First-principles data

calcium monoaluminate (CaAl$_{2}$O$_{4}$) (P2$_{1}$/m, no. 11); PBE0; volume of the unit cell 144.3 Å³; number of formula units Z 2
SrMg$_{2}$Ir$_{2}$ (I4/mmm, no. 139); r²SCAN; unit-cell volume (10 atoms) 211.4 Å³; volume per atom 21.14 Å³
tantalum monophosphide (TaP) (P$\bar{6}$m2, no. 187); GGA-PBEsol; unit cell volume (Z = 1) 30.99 Å³
Ca$_{2}$GdAu$_{14}$Sb (P3m1, no. 156); PBE+U; volume of the unit cell 370.8 Å³; number of formula units Z 1
ScNiC$_{2}$ (Amm2, no. 38); WC; unit-cell volume 83.09 Å³; number of formula units Z 2; volume per atom 10.39 Å³
Nb4Fe4Si7 (I4/mmm); r²SCAN; unit-cell volume (60 atoms) 792.6 Å³
Zr$_{2}$InAl (P4/mmm, no. 123); r²SCAN; cell volume V 82.26 Å³; number of formula units Z 1
Ba$_{2}$SrHgO$_{4}$ (P2/m, no. 10); r²SCAN; volume of the unit cell (8 atoms) 156.0 Å³; volume per atom 19.50 Å³
AuNNi2Zn (P4/mmm); r²SCAN; conventional cell volume 58.30 Å³; number of atoms in the cell 5
MnCo$_{2}$B$_{2}$ (Cmmm, no. 65); r²SCAN; unit cell volume 92.30 Å³; number of atoms in the cell 10
FeGa$_{2}$Te$_{4}$ (P$\bar{4}$2m, no. 111); MACE-MPA-0 (machine-learned potential) (remark: not the ground state); cell volume (Z = 1) 218.7 Å³
CsKCa$_{2}$As$_{2}$ (P4mm, no. 99); GGA-PBEsol; volume of the conventional unit cell 206.3 Å³; number of atoms in the cell 6
SrCaPb (Pnma); r²SCAN; cell volume V 427.9 Å³; number of atoms in the cell 12; volume per atom 35.66 Å³
V$_{3}$SnO$_{8}$ (Immm, no. 71); MACE-MPA-0 (machine-learned potential); unit cell volume (24 atoms) 260.8 Å³
molybdenum(IV) oxide (MoO$_{2}$) (Fm$\bar{3}$m, no. 225); r²SCAN; unit cell volume 119.9 Å³; number of formula units Z 4; volume per atom 9.988 Å³
InAlTeO$_{6}$ (P312, no. 149); r²SCAN; volume of the unit cell 99.54 Å³; number of atoms in the cell 9
titanium(IV) oxide (TiO$_{2}$) (P6$_{2}$22, no. 180); PET-OMAD-S (machine-learned potential); unit cell volume 176.4 Å³; number of atoms in the cell 9; volume per atom 19.60 Å³
AgCuRu (P3m1, no. 156); LDA; unit cell volume (3 atoms) 40.59 Å³; volume per atom 13.53 Å³
AuBr (Fm-3m); r²SCAN+SOC; conventional cell volume (8 atoms) 188.4 Å³
cubic perovskite cesium strontium trifluoride; GGA-PBEsol (remark: doubtful); conventional cell volume 106.5 Å³; number of formula units Z 1; volume per atom 21.29 Å³
Sc$_{2}$Zr$_{2}$FeRuCo$_{2}$ (I4mm, no. 107); r²SCAN+rVV10; unit cell volume (Z = 2) 250.9 Å³
KPuGe2Br8 (P-1); r²SCAN+rVV10; unit cell volume 408.1 Å³; number of formula units Z 1
Pb$_{3}$IF$_{5}$ (Amm2, no. 38); optB86b-vdW; unit-cell volume 361.3 Å³; number of atoms in the cell 18
Pt$_{3}$PdGeSi$_{3}$ (Pm, no. 6); GGA-PBE; volume of the conventional unit cell (8 atoms) 125.4 Å³; volume per atom 15.67 Å³